Computed values

compound  symmetry  system  method  remark  result  measured
zinc(II) oxide  -  diffusion of the Ti(Zn)-V(Zn) complex, wurtzite, neutral charge state  r²SCAN  this method missed its lab check  ΔE_m for migration in the (0 0 1) plane 1.39 eV  -
aluminum oxide  -  migration of the fluorine interstitial, corundum, 1- charge state  RPA+ on HSE06's orbitals  this method missed its lab check  migration energy for three-dimensional diffusion 2.45 eV  -
BN  -  V migration by the interstitial mechanism, hexagonal, charge +2, unpaired electrons: 3  RPA+ on r2SCAN's orbitals  this method missed its lab check  ΔE_m for migration in the (0 0 1) plane 1.42 eV  -
ordered In₀.₅Ga₀.₅As  -  migration of the platinum interstitial, ordered zinc-blende, neutral charge state  HSE06  -  migration energy for three-dimensional diffusion 0.65 eV  -
elemental silver  Fm-3m, cubic  diffusion of the Pt(Ag)-V(Ag) complex, fcc  r²SCAN  -  migration barrier in all three dimensions 1.20 eV; highest TS energy among impurity hops 1.20 eV; diffusivity activation energy E_A 2.04 eV; energy of vacancy formation 0.86 eV; E_bind of the vacancy-impurity complex (attractive if > 0) 0.02 eV  Ag (Fm-3m): activation energy of diffusion 2.44 eV (for Pt)
germania  P3₁21, trigonal  migration of the indium interstitial, α-quartz, 1+ charge state  HSE06  The lowest form's or the saddle's largest moves, in the smaller cell and then in HSE06, add up to over 0.8 Å, so HSE06's value is less sure  [0 0 1] migration barrier 0.50 eV  -
lanthana  -  migration of the nickel interstitial, hexagonal, neutral charge state  RPA+ on r2SCAN's orbitals  this method missed its lab check  ΔE_m for migration in the (0 0 1) plane 0.60 eV  -
beryllia  P6₃mc, hexagonal  migration of the arsenic interstitial, wurtzite, 1- charge state  r²SCAN  -  migration barrier in all three dimensions 1.01 eV  -
silicon  -  diffusion of the N(Si)-V(Si) complex, diamond-cubic, neutral charge state, unpaired electrons: 1  HSE06  The program warned of excitonic_instability at the lowest form or on the highest hop, so an electronic state may not be the lowest; this method missed its lab check  migration energy for three-dimensional diffusion 3.30 eV  -
BAs  F-43m  Sn migration by the interstitial mechanism, zinc-blende, charge 0  r²SCAN  -  migration barrier in all three dimensions 2.75 eV  -
tantalum arsenide  I4₁md, tetragonal  migration of the arsenic interstitial, path: the easiest  r2SCAN on a learned potential's paths  -  migration barrier E_m 1.40 eV  -
germanium  -  migration of the arsenic interstitial, diamond-cubic, 1+ charge state  r²SCAN  -  migration energy for three-dimensional diffusion 0.20 eV  -
hafnium orthosilicate  -  migration of the nickel interstitial, zircon-type, neutral charge state  RPA+ on HSE06's orbitals  this method missed its lab check  [0 0 1] migration barrier 0.13 eV  -
titanium mononitride  Fm-3m, cubic  migration of the carbon interstitial, rock-salt  r²SCAN  -  migration barrier in all three dimensions 1.86 eV  -
titania  I4₁/amd, tetragonal  migration of the zinc interstitial, anatase, 2+ charge state  HSE06  -  migration barrier in all three dimensions 0.66 eV  -
zirconium dioxide  P2₁/c, monoclinic  migration of the iron interstitial, monoclinic, neutral charge state, unpaired electrons: 2  HSE06  -  ΔE_m for migration in the (1 0 0) plane 2.26 eV  -
silicon carbide  F-43m, cubic  migration of the nitrogen interstitial, 3C, neutral charge state, unpaired electrons: 1  r²SCAN  -  migration barrier in all three dimensions 2.18 eV  -
yttria  -  migration of the fluorine interstitial, bixbyite, 1- charge state  RPA+ on r2SCAN's orbitals  this method missed its lab check  migration energy for three-dimensional diffusion 1.97 eV  -
HfO2  -  Ti migration by the vacancy mechanism, monoclinic, on Hf's site, paired with a vacancy of Hf, charge -4  RPA+ on r2SCAN's orbitals  this method missed its lab check  [0 0 1] migration barrier 2.43 eV  -
Y₄Zr₃O₁₂  P-1, triclinic  yttrium vacancy migration, ion charge: 3, path: the easiest  HSE06 on a learned potential's paths  -  migration barrier E_m 2.70 eV  -
carbon  Fd-3m, cubic  migration of the ruthenium interstitial, diamond-cubic, neutral charge state, unpaired electrons: 2  HSE06  If the spin changes on the way, to 0 unpaired electrons, the barrier in r2SCAN could be as low as 4.01 eV; If the spin changes on the way, to 0 unpaired electrons, the barrier in HSE06 could be as low as 3.85 eV  migration barrier in all three dimensions 4.27 eV  -
ZnTe  -  Pt migration by the interstitial mechanism, zinc-blende, charge 0  RPA+ on HSE06's orbitals  this method missed its lab check  migration energy for three-dimensional diffusion 0.56 eV  -
scandia  -  scandium vacancy migration, bixbyite, 3- charge state  r²SCAN  not checked against measurements  E_m (shortest jump, 3.24 Å) 2.76 eV  -
tungsten diselenide  P6₃/mmc, hexagonal  migration of the carbon interstitial, bulk 2H, neutral charge state  r²SCAN  -  ΔE_m for migration in the (0 0 1) plane 1.81 eV; upper-bound migration barrier for 3D percolation 3.58 eV  -
yttrium trifluoride  Pnma, orthorhombic  migration of the gallium interstitial, orthorhombic, 1+ charge state  r²SCAN  -  [0 1 0] migration barrier 0.64 eV; upper-bound migration barrier for 3D percolation 1.26 eV  -